At the HSE06 hybrid DFT level, Fe2 Ni1 O6 Si1 (P-1) shows a mean atomic volume of 10.5 Å^3/atom.
According to r2SCAN with spin–orbit coupling, n-type carriers in tristrontium tungstate (Sr3WO6) (C2/m) has a Seebeck coefficient (1e+18 cm⁻³ doping, 300 K) of -534 uV/K, a Seebeck coefficient (1e+19 cm⁻³ doping, 300 K) of -338 uV/K, a Seebeck coefficient (1e+20 cm⁻³ doping, 300 K) of -166 uV/K and a Seebeck coefficient (1e+21 cm⁻³ doping, 300 K) of -84 uV/K.
At the r2SCAN meta-GGA level, GaAl2P3 (Imm2) (+2% uniaxial strain along [100]) shows a min. optical phonon freq. at Γ (imag. as negative) of 121.2 cm^-1, a mean κ_lat (T = 300 K) of 44.00 W/mK and an average lattice thermal conductivity of the isotopically pure crystal at room temperature of 45.16 W/mK.
At the HSE06 hybrid DFT level, a (11-20)-oriented Co3 Ni2 Pd1 surface (P-6m2) (thickness t = 5.1 Å) (remark: doubtful: it includes the strain energy of another functional's geometry) shows a surface formation energy of 1.15 J/m^2.
At the r2SCAN meta-GGA level, rhombohedral Sb (R-3m) (+2.25% shear strain between [1-100] and [0001]) shows a min. optical phonon freq. at Γ (imag. as negative) of 111.5 cm^-1.
At the r2SCAN meta-GGA level, Gd3 O6 Sc1 (R-3) shows a specific heat capacity at room temperature of 0.336 J/(g K).
At the r2SCAN meta-GGA level, AgAu5Zn (P4/mmm) shows a density of electronic states at ε_F of 0.29 per eV per atom.
At the r2SCAN meta-GGA level, La2 Pd1 Zn2 (C2/m) shows a mean atomic volume of 23.8 Å^3/atom.
At the r2SCAN+rVV10 with HSE06 band edges level, polar orthorhombic hafnia-structured ZrO2(100) with an In(101) overlayer shows a Schottky barrier height for electrons of 1.33 eV.
At the r2SCAN meta-GGA level, Ag1 Fe1 Pd1 Pt1 (P4mm) shows a B_0 of 162 GPa.
According to MGGAC, Sc3Sb2Se (Immm) has an electronic DOS in a window of about ±0.2 eV centered on the Fermi energy of 0.355 states/eV per atom.
According to r2SCAN meta-GGA, Ba3 O9 Y4 (R32) has a mass density of 5.55 g cm⁻³, an energy above the convex hull of competing phases of 24 meV atom⁻¹ and a cohesive energy per atom of 6.47 eV per atom.